Simulation summary

| Formula | Space group | Method | Result |
|---|---|---|---|
| orthorhombic GaTa3O9 (gallium tantalum oxide) | Pmma, #51 | HSE06 | unit cell volume (Z = 2) 314.9 Å³ |
| tetragonal BaTa2O6 (barium metatantalate) | P4/mmm, #123 | r2SCAN+rVV10 | cell volume V (9 atoms) 126.4 Å³ |
| monoclinic ZrMo2O7 (zirconium molybdenum oxide) | P21, #4 | r2SCAN+rVV10 | cell volume V (Z = 4) 471.6 Å³ |
| cubic MoFe2Co2Be18 intermetallic | Fd-3m, #227 | r²SCAN | unit cell volume 1641 Å³; number of atoms in the cell 184 |
| triclinic Al3Ga4H4K8MnO20 | P1, #1 | r²SCAN | conventional cell volume 563.2 Å³; number of atoms in the cell 40 |
| trigonal TlAlMo2O8 (thallium aluminum molybdate) | P-3m1, #164 | PBEsol | volume of the conventional unit cell 196.5 Å³; number of formula units Z 1 |
| K3Na3Bi7Te14 | Pm | r2SCAN+rVV10 | conventional cell volume (54 atoms) 1867 Å³ |
| fcc copper | - | PBE | volume of the unit cell 48.26 Å³; number of atoms in the cell 4 |
| monoclinic CdUBr6 (cadmium uranium bromide) | C2/m, #12 | r2SCAN+rVV10 | unit cell volume 539.0 Å³; number of formula units Z 2; volume per atom 33.69 Å³ |
| orthorhombic GaSc3N4 (gallium scandium nitride) | Imm2, #44 | GAM | volume of the unit cell 213.4 Å³; number of formula units Z 2 |
| MgMnVTe3 | Amm2 | r²SCAN | volume of the unit cell (24 atoms) 592.3 Å³ |
| hexagonal MgLaZn intermetallic | P-62m, #189 | r²SCAN | unit cell volume (Z = 3) 227.3 Å³ |
| VMnCo6 | P-6m2 | r²SCAN | cell volume V (Z = 1) 81.89 Å³; volume per atom 10.24 Å³ |
| monoclinic FeLaO6VY | P21, #4 | r2SCAN+U | unit cell volume 235.6 Å³; number of formula units Z 2 |
| tetragonal ZrOS | P4/nmm | LDA | cell volume 78.76 Å³; number of atoms in the cell 6; volume per atom 13.13 Å³ |
| orthorhombic Tl2Ag2SnTe4 (thallium silver tin telluride) | C222, #21 | r2SCAN+rVV10 | volume of the conventional unit cell (Z = 2) 583.2 Å³ |
| orthorhombic SbSe3Y | Pnma, #62 | r²SCAN | unit cell volume (20 atoms) 535.4 Å³ |
| LiCu2 | P6/mmm | PBEsol | volume of the conventional unit cell (Z = 1) 36.50 Å³ |
| tetragonal BeCdP4SiSn | I-4, #82 | MACE-MPA-0 (machine-learned potential) | volume of the unit cell (Z = 2) 339.9 Å³ |
| orthorhombic HfSc2Mn3Ge3 (hafnium scandium manganese germanide) | Amm2, #38 | r²SCAN | unit cell volume 309.4 Å³; number of formula units Z 2 |
| Ga2Al3As5 | R3m | r²SCAN | volume of the unit cell (hexagonal axes) 685.0 Å³; number of atoms in the cell 30; volume per atom 22.83 Å³ |
| orthorhombic BiInS3 (bismuth indium sulfide) | Pnma, #62 | r2SCAN+SOC | unit cell volume (Z = 4) 494.7 Å³; volume per atom 24.74 Å³ |
| cubic perovskite AgF3Mg | - | PBEsol | volume of the unit cell 60.11 Å³; number of formula units Z 1 |
| rhombohedral InTe (indium monotelluride) | R3m, #160 | PBE+D3 | unit-cell volume (hexagonal axes, 12 atoms) 438.2 Å³ |
| monoclinic K2IrO4 (potassium iridium oxide) | C2/m, #12 | r²SCAN | unit cell volume 205.2 Å³; number of atoms in the cell 14; volume per atom 14.66 Å³ |
| tetragonal InGa4Sb5 (indium gallium antimonide) | I-4m2, #119 | optB88-vdW | cell volume 634.3 Å³; number of formula units Z 2 |
| HfSi3O8 | C2 | PBEsol | conventional cell volume 431.6 Å³; number of atoms in the cell 24; volume per atom 17.98 Å³ |
| orthorhombic CrO3 (chromium trioxide) | Ama2, #40 | PBE+D3(BJ) | volume of the conventional unit cell (Z = 4) 233.3 Å³ |
| H3P7O9 | P1 | r²SCAN | conventional cell volume 740.6 Å³; number of formula units Z 2; volume per atom 19.49 Å³ |
| orthorhombic Ag3ITe | Pmmn, #59 | r2SCAN+rVV10 | volume of the conventional unit cell (Z = 2) 263.2 Å³ |
| monoclinic Mo4S5Se3 | Cm, #8 | r2SCAN+D3(BJ) | unit cell volume 453.3 Å³; number of formula units Z 2; volume per atom 18.89 Å³ |
| hexagonal ZrNiGa intermetallic | P63/mmc, #194 | r²SCAN | volume of the unit cell 95.19 Å³; number of atoms in the cell 6; volume per atom 15.86 Å³ |